Computed values

When Cs2Pb2S3 (P21/c) is calculated with r2SCAN+rVV10, the computed bandgap is 1.31 eV. When Fe1 O5 Sb1 Sr1 (No. 15) is calculated with HSE06, on the structure from r2SCAN+U, the high-frequency relative permittivity is 3.70.